Computed values

Within PBE+D3(BJ), In2SeS (P-6m2) is found to have a volume of the unit cell of 221.3 Å³ and a number of formula units Z of 2.
Sr2Pd3CuBi4 (P-4m2) was studied in SevenNet-0 (machine-learned potential), where its volume of the unit cell (10 atoms) equals 262.0 Å³ and its volume per atom equals 26.20 Å³.
Within PBEsol, CsCl-type AgY is found to have a volume of the unit cell (Z = 1) of 45.92 Å³ and a volume per atom of 22.96 Å³.
Within PET-OMat-S (machine-learned potential), triclinic B<sub>3</sub>RbS<sub>5</sub> (P1, #1) is found to have a volume of the unit cell (Z = 1) of 208.3 Å³ and a volume per atom of 23.14 Å³.